DFT results

monoclinic MgAl3GeN5 (Pm); r²SCAN; unit cell volume (80 atoms) 872.8 Å³
hexagonal zirconium(III) nitride (P63/mmc); SevenNet-l3i5 (machine-learned potential); unit cell volume 51.16 Å³; number of formula units Z 2; volume per atom 12.79 Å³
cubic ordered GaP0.5As0.5 (F-43m); GFN1-xTB (tight binding); unit cell volume 1483 Å³; number of atoms in the cell 64
orthorhombic Co9Ge (Cmmm); r²SCAN; unit cell volume (20 atoms) 222.2 Å³; volume per atom 11.11 Å³
monoclinic Al2GeSiO7 (Cm); PBE; unit cell volume 237.2 Å³; number of formula units Z 2
monoclinic Ag3ScIn2Te6 (C2); r2SCAN+D3(BJ); unit cell volume (24 atoms) 801.2 Å³
rhombohedral CsKH2 (R-3m); r2SCAN+rVV10; unit cell volume (hexagonal axes) 316.2 Å³; number of formula units Z 3; volume per atom 26.35 Å³
rhombohedral KAg2YCl6 (R-3); PET-MAD-S 1.6 (machine-learned potential); unit cell volume (hexagonal axes) 904.0 Å³; number of atoms in the cell 30
WC2 (R-3m); r²SCAN; unit cell volume (hexagonal axes, 9 atoms) 76.95 Å³
monoclinic SrBrI (C2/m); rVV10; unit cell volume (Z = 4) 491.3 Å³; volume per atom 40.94 Å³
MoWS2Te2 (P-6m2); rev-vdW-DF2; unit cell volume 128.1 Å³; number of formula units Z 1; volume per atom 21.35 Å³
orthorhombic B4N3Sb (Pmm2); LDA; unit cell volume 103.0 Å³; number of formula units Z 1
tetragonal Fe3InAl2 (P4/mmm); PET-OMat-S (machine-learned potential); unit cell volume 81.22 Å³; number of formula units Z 1
tetragonal LaNi2Be2 (I4/mmm); r²SCAN; unit cell volume 145.3 Å³; number of formula units Z 2
TiAl3 (Pmmm); HSE06; unit cell volume (Z = 1) 64.34 Å³
monoclinic Sn2S3Se (C2/m); r2SCAN+D3(BJ); unit cell volume 574.6 Å³; number of formula units Z 4
tetragonal Pt6S5Br2 (I-4m2); HSE06+D3; unit cell volume (26 atoms) 508.0 Å³
MgP2 (I4122); LDA; unit cell volume (12 atoms) 246.8 Å³
Hg2Pt3O8 (R-3m); r²SCAN; unit cell volume (hexagonal axes) 522.6 Å³; number of formula units Z 3
Ru2RhAl3 (P4/mmm); AM05; unit cell volume 79.18 Å³; number of formula units Z 1
monoclinic GeZr2O6 (C2); MACE-MPA-0 (machine-learned potential); unit cell volume 386.3 Å³; number of atoms in the cell 18
L12 scandium trialuminide (Pm-3m); AM05; unit cell volume 67.45 Å³; number of atoms in the cell 4
hexagonal ordered V2In0.5Al0.5C (P-6m2); SOGGA; unit cell volume (8 atoms) 98.12 Å³; volume per atom 12.26 Å³
tetragonal Sc2Ge (P4/nmm); PBEsol; unit cell volume (Z = 2) 120.0 Å³
orthorhombic Sr2YScPt4Zn2 (C222); HSE06; unit cell volume (20 atoms) 445.6 Å³
orthorhombic Y2NiZn (Amm2); SevenNet-l3i5 (machine-learned potential); unit cell volume (Z = 2) 178.2 Å³
triclinic Rb2Os2Mo6O27 (P-1); r2SCAN+U; unit cell volume 670.4 Å³; number of formula units Z 1; volume per atom 18.12 Å³
monoclinic AlIn3NP2As (Pm); LDA; unit cell volume (Z = 1) 168.5 Å³
Au2Cu2InSb (I4mm); r²SCAN; unit cell volume (Z = 2) 217.9 Å³
cubic KRbWCl6 (F-43m); LDA; unit cell volume 848.2 Å³; number of atoms in the cell 36
tetragonal V2CrMo3Mn6 (I4mm); r²SCAN (remark: doubtful: the cells may be in different spin or electronic states, so their differences needn't come from the stated change); unit cell volume 294.8 Å³; number of atoms in the cell 24; volume per atom 12.28 Å³
rhombohedral La4Zn2Mg (R-3m); PBEsol; unit cell volume (hexagonal axes) 588.9 Å³; number of atoms in the cell 21; volume per atom 28.04 Å³